At the DFT (r2SCAN) level, La4PtAu in P21/m shows a density of states at the Fermi energy including spin-orbit interaction of 0.96 per eV per atom. According to DFT (r2SCAN), Pt₂CuZn₆ in C2/m has a density of states at the Fermi energy including spin-orbit interaction of 0.25 per eV per atom and an atomisation energy per atom including spin-orbit effects of 2.91 eV/atom. At the DFT (r2SCAN) level, AgIr₂S₄ in Fd-3m shows a density of states at the Fermi energy including spin-orbit interaction of 0.64 per eV per atom. At the DFT (r2SCAN) level, La₅Ir₂Sb in I4/mcm shows a density of states at the Fermi energy including spin-orbit interaction of 0.76 per eV per atom. At the DFT (r2SCAN) level, VCoNiIr in Pmmm shows a density of states at the Fermi energy including spin-orbit interaction of 0.46 per eV per atom and an atomisation energy per atom including spin-orbit effects of 5.35 eV/atom. According to DFT (r2SCAN), La6Ag5Au in Cmmm has a density of states at the Fermi energy including spin-orbit interaction of 0.79 per eV per atom. At the DFT (r2SCAN) level, TiMoPt₂ in P4/mmm shows a density of states at the Fermi energy including spin-orbit interaction of 0.52 per eV per atom. According to DFT (r2SCAN), La₂Pt₃Ga₂ in Cmcm has a density of states at the Fermi energy including spin-orbit interaction of 0.43 per eV per atom. According to DFT (r2SCAN), Ca₅Au₆Ga₄ in Cm has a density of states at the Fermi energy including spin-orbit interaction of 0.46 per eV per atom. At the DFT (r2SCAN) level, ZrTa2Nb3 in P4/mmm shows a density of states at the Fermi energy including spin-orbit interaction of 1.55 per eV per atom and an atomisation energy per atom including spin-orbit effects of 6.56 eV/atom. According to r²SCAN+rVV10, Hg₂USe₂ in C2/m has a density of states at the Fermi energy including spin-orbit interaction of 0.47 per eV per atom. At the DFT (r2SCAN) level, Au₆GaSn in R-3 shows a density of states at the Fermi energy including spin-orbit interaction of 0.22 per eV per atom. At the DFT (r2SCAN) level, ScHfIr6 in P4/mmm shows a density of states at the Fermi energy including spin-orbit interaction of 0.93 per eV per atom and an atomisation energy per atom including spin-orbit effects of 6.79 eV/atom. At the DFT (r2SCAN) level, Ni₂SnGe in P-6m2 shows a density of states at the Fermi energy including spin-orbit interaction of 0.48 per eV per atom. According to DFT (r2SCAN), RhPdAuSn in Pmmm has a density of states at the Fermi energy including spin-orbit interaction of 0.33 per eV per atom. At the r²SCAN+rVV10 level, RbMnUSe₃ in Cmcm shows a density of states at the Fermi energy including spin-orbit interaction of 0.22 per eV per atom. At the DFT (r2SCAN) level, BaIrCu₂ in R-3m shows a density of states at the Fermi energy including spin-orbit interaction of 0.53 per eV per atom. According to r²SCAN+rVV10, Ti₂AsTe₂ in R-3m has a density of states at the Fermi energy including spin-orbit interaction of 0.46 per eV per atom. At the r²SCAN+rVV10 level, La₅Au₂O₂ in Fmmm shows a density of states at the Fermi energy including spin-orbit interaction of 0.59 per eV per atom. At the r²SCAN+U+rVV10 level, NiI2F2 in Cmmm shows a density of states at the Fermi energy including spin-orbit interaction of 0.58 per eV per atom. According to DFT (r2SCAN), TaNbCrFe in P4mm has a density of states at the Fermi energy including spin-orbit interaction of 0.66 per eV per atom and an atomisation energy per atom including spin-orbit effects of 5.45 eV/atom. According to DFT (r2SCAN), Np₃As₄ in I-43d has a density of states at the Fermi energy including spin-orbit interaction of 0.75 per eV per atom. At the r²SCAN+rVV10 level, Ca₂BiS in R-3m shows a density of states at the Fermi energy including spin-orbit interaction of 0.36 per eV per atom. According to DFT (r2SCAN), AlAm₃S₆ in Cmc2₁ has a density of states at the Fermi energy including spin-orbit interaction of 0.51 per eV per atom.